Task: estimate the DFT (PBEsol) result for NbRu3 [P63/mmc] (on the lattice of VRu3).
Answer: DOS near E_F (about ±0.2 eV) 1.207 states/eV per atom